Simulation summary

- YNiSb [F-43m]: r2SCAN meta-GGA calculated Eg^dir 1.30 eV, calculated Eg^SOC 0.36 eV
- CrB on CdTe(110): r2SCAN with HSE06 band edges (remark: this method failed its lab check) n-type Schottky barrier -0.11 eV, p-type Schottky barrier 1.36 eV
- P3SmZn3 [P63/mmc, #194]: r2SCAN meta-GGA 5d-projected electron count per Sm site in the occupied bands 2.1, 3d-projected electron count per Zn site in the occupied bands 10, normalized first moment of the occupied Zn 3d projected density of states about the VBM -7.48 eV, 3p-projected electron count per P site in the occupied bands 4.5, normalized first moment of the occupied P 3p projected density of states about the VBM -3.10 eV
- Na4Ni(P2O7)F2 [Imma]: r2SCAN+U C11 111 GPa, C12 27.8 GPa, C13 35.7 GPa, C22 98.1 GPa, C23 37.4 GPa, C33 114 GPa